DFT results

BaP10 (Cmc21), S on P's site, site 4a at 0 0.19 0.58 | r²SCAN with HSE06 band edges (remark: further charges may be stable) | zero-phonon line for hole capture in charge state -1: 1.27 eV | relaxation energy for hole capture in charge state -1: 0.37 eV | mean energy of the phonons coupled to hole capture by a centre of charge -1: 18 meV | Huang–Rhys factor (lower bound) for hole capture in the -1 charge state: 20.6 | classical hole capture barrier (q = -1): 0.56 eV | luminescence band maximum for radiative capture of a hole by the defect with charge -1: 0.91 eV
rhombohedral CdGaPS (R3m), S vacancy | r²SCAN with HSE06 band edges | zero-phonon line energy E_ZPL for capture of an electron by the defect with charge +2: 1.35 eV | lattice reorganization energy λ (e⁻ capture, initial q = +2): 0.85 eV | mean phonon energy ħω for electron capture at q = +2: 11 meV | Huang–Rhys factor S (lower bound, electron capture, q = +2): 76.9 | classical ΔE_b for nonradiative electron capture at charge +2: 0.07 eV | PL peak position for radiative electron capture by the +2 charge state: 0.50 eV
CsHoCdTe3 (Cmcm), F on Te's site, site 8f at 0 0.38 0.54 | r²SCAN+rVV10 with HSE06 band edges (remark: further charges may be stable) | zero-phonon line for hole capture in charge state -1: 1.23 eV | relaxation energy for hole capture in charge state -1: 0.72 eV | mean energy of the phonons coupled to hole capture by a centre of charge -1: 15 meV | Huang–Rhys factor (lower bound) for hole capture in the -1 charge state: 46.9 | classical hole capture barrier (q = -1): 0.09 eV | luminescence band maximum for radiative capture of a hole by the defect with charge -1: 0.51 eV
tetragonal BaZnAsF (P4/nmm), Zn-on-Ba antisite | r²SCAN with HSE06 band edges | zero-phonon line for hole capture in charge state -1: 0.83 eV | relaxation energy for hole capture in charge state -1: 0.37 eV | mean energy of the phonons coupled to hole capture by a centre of charge -1: 16 meV | Huang–Rhys factor (lower bound) for hole capture in the -1 charge state: 23.1 | classical hole capture barrier (q = -1): 0.15 eV | luminescence band maximum for radiative capture of a hole by the defect with charge -1: 0.47 eV
monoclinic Cu2P7 (copper phosphide) (C2/m), substitutional S on the P site, 8j site at (0.12, 0.34, 0.17) | r²SCAN with HSE06 band edges | zero-phonon line for hole capture in charge state -1: 0.95 eV | relaxation energy for hole capture in charge state -1: 0.07 eV | luminescence band maximum for radiative capture of a hole by the defect with charge -1: 0.87 eV | PL band width W(300 K) for hole capture by the -1 state: 0.15 eV
monoclinic Hg2(AsO4)F (C2/c), substitutional S on the F site | r²SCAN with HSE06 band edges (remark: further charges may be stable) | zero-phonon line for hole capture in charge state -1: 1.16 eV | relaxation energy for hole capture in charge state -1: 0.45 eV | classical hole capture barrier (q = -1): 0.28 eV | luminescence band maximum for radiative capture of a hole by the defect with charge -1: 0.71 eV
tetragonal KNaLaNbO5 (P4/nmm), substitutional Ti on the Nb site | r²SCAN with HSE06 band edges (remark: further charges may be stable) | zero-phonon line energy E_ZPL for capture of an electron by the defect with charge 0: 3.78 eV | lattice reorganization energy λ (e⁻ capture, initial q = 0): 1.50 eV | mean phonon energy ħω for electron capture at q = 0: 51 meV | Huang–Rhys factor S (lower bound, electron capture, q = 0): 29.3 | PL peak position for radiative electron capture by the 0 charge state: 2.28 eV
zincospiroffite (Zn2Te3O8), Te interstitial | r²SCAN with HSE06 band edges (remark: further charges may be stable) | zero-phonon line energy E_ZPL for capture of an electron by the defect with charge +2: 2.47 eV | lattice reorganization energy λ (e⁻ capture, initial q = +2): 1.63 eV | mean phonon energy ħω for electron capture at q = +2: 23 meV | Huang–Rhys factor S (lower bound, electron capture, q = +2): 71.4 | classical ΔE_b for nonradiative electron capture at charge +2: 0.11 eV | PL peak position for radiative electron capture by the +2 charge state: 0.84 eV
orthorhombic Ba4Ti3O10 (barium titanium oxide) (Fmm2), substitutional C on the O site, on the 8d position, fractional coordinates 0.24, 0, 0.27 | r²SCAN with HSE06 band edges (remark: further charges may be stable) | zero-phonon line for hole capture in charge state 0: 2.37 eV | relaxation energy for hole capture in charge state 0: 1.52 eV | mean energy of the phonons coupled to hole capture by a centre of charge 0: 32 meV | Huang–Rhys factor (lower bound) for hole capture in the 0 charge state: 47.8
scheelite-type barium tungstate (I4_1/a), O interstitial | r²SCAN with HSE06 band edges | zero-phonon line energy E_ZPL for capture of an electron by the defect with charge 0: 3.31 eV | classical ΔE_b for nonradiative electron capture at charge 0: 0.00 eV
TlDySe2 (R-3m), Zr on Dy's site | r²SCAN+rVV10 with HSE06 band edges | zero-phonon line for hole capture in charge state 0: 0.99 eV | relaxation energy for hole capture in charge state 0: 0.24 eV | mean energy of the phonons coupled to hole capture by a centre of charge 0: 20 meV | Huang–Rhys factor (lower bound) for hole capture in the 0 charge state: 12.0 | classical hole capture barrier (q = 0): 0.58 eV | luminescence band maximum for radiative capture of a hole by the defect with charge 0: 0.75 eV
orthorhombic lithium orthogermanate (Cmcm), substitutional N on the O site, site (0, 0.2, 0.51), multiplicity 8, Wyckoff letter f | r²SCAN with HSE06 band edges | zero-phonon line for hole capture in charge state -1: 3.19 eV | relaxation energy for hole capture in charge state -1: 1.15 eV | mean energy of the phonons coupled to hole capture by a centre of charge -1: 76 meV | Huang–Rhys factor (lower bound) for hole capture in the -1 charge state: 15.1 | classical hole capture barrier (q = -1): 0.91 eV | luminescence band maximum for radiative capture of a hole by the defect with charge -1: 2.05 eV
monoclinic Ca4Ta2O9 (calcium tantalum oxide) (P2_1/c), Ta-on-Ca antisite, Wyckoff 2d, x = 0.5, y = 0, z = 0.5 | r²SCAN with HSE06 band edges (remark: further charges may be stable) | zero-phonon line for hole capture in charge state +2: 4.69 eV | relaxation energy for hole capture in charge state +2: 0.77 eV | mean energy of the phonons coupled to hole capture by a centre of charge +2: 81 meV | Huang–Rhys factor (lower bound) for hole capture in the +2 charge state: 9.6 | classical hole capture barrier (q = +2): 4.97 eV | luminescence band maximum for radiative capture of a hole by the defect with charge +2: 3.92 eV
triclinic Ba3Al4O9 (barium aluminum oxide) (P-1), Al vacancy, Wyckoff site 2i, x = 0.41, y = 0.18, z = 0.81 | r²SCAN with HSE06 band edges (remark: further charges may be stable) | zero-phonon line energy E_ZPL for capture of an electron by the defect with charge -2: 2.96 eV | lattice reorganization energy λ (e⁻ capture, initial q = -2): 0.86 eV | mean phonon energy ħω for electron capture at q = -2: 60 meV | Huang–Rhys factor S (lower bound, electron capture, q = -2): 14.3 | classical ΔE_b for nonradiative electron capture at charge -2: 1.27 eV | PL peak position for radiative electron capture by the -2 charge state: 2.10 eV
Ca2TiO4 (Pnma), Al on Ti's site | r²SCAN with HSE06 band edges (remark: further charges may be stable) | zero-phonon line energy E_ZPL for capture of an electron by the defect with charge 0: 3.87 eV | lattice reorganization energy λ (e⁻ capture, initial q = 0): 1.20 eV | mean phonon energy ħω for electron capture at q = 0: 59 meV | Huang–Rhys factor S (lower bound, electron capture, q = 0): 20.5 | classical ΔE_b for nonradiative electron capture at charge 0: 1.48 eV | PL peak position for radiative electron capture by the 0 charge state: 2.67 eV
hexagonal molybdenum disulfide (P6_3/mmc), S vacancy | r²SCAN+rVV10 with HSE06 band edges (remark: The perfect crystal gains by a distortion that a defect or a carrier set off in another calculation, so it is probably unstable at 0 K, and these numbers are for the undistorted form) | zero-phonon line for hole capture in charge state -1: 1.36 eV | relaxation energy for hole capture in charge state -1: 0.07 eV | luminescence band maximum for radiative capture of a hole by the defect with charge -1: 1.29 eV | PL band width W(300 K) for hole capture by the -1 state: 0.14 eV